First-principles data

| formula | symmetry | theory | result |
|---|---|---|---|
| Eu2AlH7 | No. 15 | DFT (r2SCAN) | magnetization 1.47 T |
| Na3Cu2US6 | C2/m | DFT (r2SCAN) | magnetization 0.042 T; P(E_F) -20 % |
| NiPt5Cu6 | Immm | DFT (r2SCAN) | magnetization 0.084 T; P(E_F) -35 % |
| Sc6AuAl3 | No. 11 | DFT (r2SCAN) | magnetization 0.061 T; P(E_F) 8 % |
| Mn6FePt | No. 123 | DFT (r2SCAN) | magnetization 1.02 T; P(E_F) -35 % |
| CsSrNpBr6 | No. 163 | r2SCAN+U | magnetization 0.11 T |
| Hf2CrMn3 | R-3m | DFT (r2SCAN) | magnetization 0.44 T; P(E_F) 9 % |
| ZrMnNi | No. 74 | DFT (r2SCAN) | magnetization 0.69 T; P(E_F) -13 % |
| Cs3NaMn2I9 | No. 164 | r2SCAN+U+rVV10 | magnetization 0.18 T; P(E_F) 62 % |
| SrVF6 | No. 2 | r2SCAN+U | magnetization 0.12 T |
| Na3IrCl7 | Cm | r2SCAN+rVV10 | magnetization 0.039 T |
| Zr2FeRh | No. 123 | DFT (r2SCAN) | magnetization 0.15 T; P(E_F) 46 % |
| LaY3Co2 | No. 12 | DFT (r2SCAN) | magnetization 0.051 T; P(E_F) 23 % |
| Y2Co3Ga4 | Fmmm | DFT (r2SCAN) | magnetization 0.10 T; P(E_F) -23 % |
| Na3Sc2USe6 | No. 12 | DFT (r2SCAN) | magnetization 0.12 T |
| ScCo5Ga7 | Imm2 | DFT (r2SCAN) | magnetization 0.41 T; P(E_F) -31 % |
| YFe6In6 | No. 71 | DFT (r2SCAN) | magnetization 0.78 T; P(E_F) -42 % |
| Eu2MgTaO6 | No. 14 | DFT (r2SCAN) | magnetization 1.23 T; P(E_F) 100 % |
| LaCeMo2O8 | I-4 | r2SCAN+U | magnetization 0.21 T |
| ZnPtTaO6 | P42nm | DFT (r2SCAN) | magnetization 0.12 T; P(E_F) -71 % |
| Y6ZnTe2 | Pnma | r2SCAN+rVV10 | magnetization 0.001 T; P(E_F) -22 % |
| YbWF6 | No. 2 | r2SCAN+U | magnetization 0.17 T; P(E_F) 100 % |
| LiEu3SiO4Cl3 | No. 53 | DFT (r2SCAN) | magnetization 1.10 T |
| LiZn5F12 | No. 65 | DFT (r2SCAN) | magnetization 0.058 T; P(E_F) -96 % |